{"formula": "CaMg₅Cu₂", "sg": "Immm", "xc": "HSE06", "cell volume V (16 atoms) [Å³]": 353.3, "volume per atom [Å³]": 22.08}
{"formula": "Ca₂MoN₃", "sg": "C2/m", "xc": "PBE", "cell volume V [Å³]": 403.4, "number of atoms in the cell": 24}
{"formula": "KAlZr2O6", "sg": "Fm-3m", "xc": "PBEsol", "cell volume V (40 atoms) [Å³]": 555.5, "volume per atom [Å³]": 13.89}
{"formula": "chalcopyrite ZnSnP₂", "xc": "PBEsol", "cell volume V [Å³]": 356.3, "number of atoms in the cell": 16}